First-principles data

When orthorhombic SrNbO3 is calculated with r2SCAN, the E above hull is 0.0 meV atom⁻¹, the cohesive energy is 6.45 eV per atom, the density of states at the Fermi energy is 0.26 per eV per atom, the band value of the electronic specific heat coefficient is 3.05 mJ/(mol K²) and the theoretical density is 5.80 g/cm³.

When monoclinic Zr2Ti3Ge4 (P21/c, #14) is calculated with r2SCAN, the E above hull is 0.0 meV atom⁻¹, the cohesive energy is 5.44 eV per atom, the density of states at the Fermi energy is 0.61 per eV per atom, the band value of the electronic specific heat coefficient is 12.96 mJ/(mol K²) and the theoretical density is 6.67 g/cm³.